1. PbYCuSe3 (Cmcm, orthorhombic): r2SCAN shifted to the HSE06 gap n (E ∥ a, λ = 589 nm) 3.65, nb(589 nm) 3.41, refractive index at 589 nm for light polarized along c 3.38
2. iron germanium sulfide (Fe2GeS4) (Pnma, orthorhombic): r2SCAN shifted to the HSE06 gap n (E ∥ a, λ = 589 nm) 2.98, nb(589 nm) 3.03, refractive index at 589 nm for light polarized along c 3.19
3. Rb2TlZnCl5 (I4/mcm, tetragonal): r2SCAN+rVV10 shifted to the HSE06 gap refractive index for 589 nm light polarised normal to the c axis 1.78, refractive index at 589 nm for light polarized along c 1.81
4. Rb2TbErTe4 (P2/m, monoclinic): r2SCAN+rVV10 shifted to the HSE06 gap index of refraction at 589 nm for light polarized perpendicular to the ab-plane 2.58, n (E ∥ a, λ = 589 nm) 2.86, nb(589 nm) 2.86
5. Cu3(PO4)2·H2O (C2/c, monoclinic): r2SCAN shifted to the HSE06 gap n(589 nm) nearly ⊥ ab 1.75, principal refractive index at 589 nm (8° from a) 1.85, nb(589 nm) 1.89
6. LuSI (Pmmn, orthorhombic): r2SCAN+rVV10 shifted to the HSE06 gap n (E ∥ a, λ = 589 nm) 2.38, nb(589 nm) 2.29, refractive index at 589 nm for light polarized along c 2.26
7. Hf3O3N2 (Cmc2_1, orthorhombic): r2SCAN shifted to the HSE06 gap n (E ∥ a, λ = 589 nm) 2.18, nb(589 nm) 2.32, refractive index at 589 nm for light polarized along c 2.26
8. AmGeO (R-3m): r2SCAN shifted to the HSE06 gap refractive index for 589 nm light polarised normal to the c axis 3.03, refractive index at 589 nm for light polarized along c 3.50
9. SrCaCe2As4 (P2/m, monoclinic): r2SCAN+rVV10 shifted to the HSE06 gap refractive index at 589 nm for light polarized along c 3.32, nb(589 nm) 3.28, refractive index at 589 nm normal to the bc plane 3.03
10. KIn2PuI6 (R3): r2SCAN+rVV10 shifted to the HSE06 gap refractive index for 589 nm light polarised normal to the c axis 2.24, refractive index at 589 nm for light polarized along c 2.14
11. MnPaTiO6 (C2/c): r2SCAN+U shifted to the HSE06 gap index of refraction at 589 nm for light polarized 28° from the c-axis 2.23, principal refractive index at 589 nm (34° from a) 2.38, nb(589 nm) 2.59
12. Li2PbSnBr6 (R3, rhombohedral): r2SCAN shifted to the HSE06 gap + SOC refractive index for 589 nm light polarised normal to the c axis 2.30, refractive index at 589 nm for light polarized along c 2.24
13. CsTl2F7 (Cmmm, orthorhombic): r2SCAN shifted to the HSE06 gap n (E ∥ a, λ = 589 nm) 1.65, nb(589 nm) 1.64, refractive index at 589 nm for light polarized along c 1.63
14. PbGaSbO6 (P-31c): r2SCAN shifted to the HSE06 gap refractive index for 589 nm light polarised normal to the c axis 2.40, refractive index at 589 nm for light polarized along c 2.22
15. FrCeCdSe3 (Cmcm): r2SCAN+rVV10 shifted to the HSE06 gap n (E ∥ a, λ = 589 nm) 2.23, nb(589 nm) 2.13, refractive index at 589 nm for light polarized along c 2.23
16. C20H28CuN10O8 (P-1, triclinic): r2SCAN+rVV10 shifted to the HSE06 gap principal refractive index at 589 nm (27° from a) 1.60, n(589 nm) nearly ⊥ ab 1.66, refractive index n at 4° from [010] (λ = 589 nm) 1.73